## Sr₄HgTl₃ (space group I4/mmm)
r2SCAN meta-GGA results
E_form: -0.54 eV atom⁻¹

## GeSCl₂ (space group Pnna)
r2SCAN+rVV10 results
E_form: -0.86 eV atom⁻¹

## Au₅Zn₄Si (space group P4/mmm)
DFT (PBEsol) results
E_form: -0.13 eV atom⁻¹

## Hg₆Cu (space group R3̄m)
HSE06 hybrid DFT results
E_form: 0.09 eV atom⁻¹

## Sc₂OSeF₂ (space group R3̄m)
r2SCAN meta-GGA results
E_form: -3.40 eV atom⁻¹

## cubic CaTiO3 (space group Pm-3m)
PBE+D3 results
E_form: -3.16 eV atom⁻¹
expt.: CaTiO3 (Pnma): formation enthalpy = -1658.5 kJ/mol (298 K)

## Y₃ScAg₂ (space group P4/mmm)
r2SCAN meta-GGA results
E_form: -0.19 eV atom⁻¹

## RbPrSiTe4 (space group P21/m)
r2SCAN+rVV10 results
E_form: -1.01 eV atom⁻¹

## Sc₃In₃TiSe₈ (space group R3̄m)
r2SCAN+rVV10 results
E_form: -1.34 eV atom⁻¹

## Ca₂Y₃Co₅C₅ (space group P4₂/mmc)
r2SCAN meta-GGA results
E_form: -0.19 eV atom⁻¹

## Ba₃ZnTaNbO₉ (space group P3m1)
MACE-MPA-0 (machine-learned potential) results
E_form: -2.89 eV atom⁻¹

## C11H7NO6 (space group P-1)
r2SCAN+rVV10 results
E_form: -0.31 eV atom⁻¹